crystal & space group & case & theory & remark & result \\
\hline
monoclinic Ba$_2$TaN$_3$ & #15 & - & DFT (r2SCAN) & - & mean linear CTE at 300 K 10.5 ×10⁻⁶ K⁻¹; mean coefficient of linear thermal expansion from 300 to 1000 K 11.2 ×10⁻⁶ K⁻¹; α$_L$ (full QHA, 300 K) 11.2 ×10⁻⁶ K⁻¹; Grüneisen parameter γ at 300 K 1.20; thermal pressure slope α$_V$·K$_T$ at 300 K 2.0 MPa/K; ZPE-induced relative change in equilibrium volume 0.46 % of volume \\
tetragonal SrAu$_2$S$_2$ & #141 & Au vacancy, under the most favorable growth conditions for the defect & r2SCAN+rVV10 with HSE06 band edges & - & formation energy in the +1 charge state with the Fermi level at the valence band maximum 0.63 eV; formation energy in the -1 charge state with the Fermi level at the valence band maximum 1.51 eV \\
orthorhombic SrZnIn$_2$ & #63 & - & DFT (r2SCAN) & - & formation enthalpy -0.40 eV per atom \\
VO(OH)2 & C2/c & at 600 K & r2SCAN+U+rVV10 & - & size of cubic forces relative to harmonic forces in per cent for classical thermal motion 25; percent of heat-carrying phonon scattering due to four-phonon processes 18; tunnelling contribution as a percentage of thermal conductivity 7 \\
orthorhombic TaIr$_2$Ge$_2$ & #58 & - & DFT (r2SCAN) & - & K$_0$ 225 GPa \\
monoclinic HfO$_2$ & - & pair made of a Mg dopant on a Hf site and an Y dopant on a Hf site & PBE0 & the host may rearrange around Mg_Hf(+1) & pairing energy for (Mg$_{Hf}$–Y$_{Hf}$)$^{0}$ formed from Mg$_{Hf}^{+1}$ + Y$_{Hf}^{-1}$ (energy cost of separating the pair) 0.68 eV \\
tetragonal RbKAu$_2$C$_4$ & #115 & - & DFT (r2SCAN) & - & maximum zone-centre vibrational frequency of the computational cell 2041 cm⁻¹; ΔE$_{mix}$ vs. P42/mmc KAuC$_2$ and P42/mmc RbAuC$_2$ -1.381 meV atom⁻¹ \\
Pm-3m TbZn(110) on P-3m1 CaZn2P2(0001) & - & - & r2SCAN+rVV10 & - & minimum atom–atom distance between film and substrate 2.50 Å; interface dipole potential step ΔV -0.63 eV \\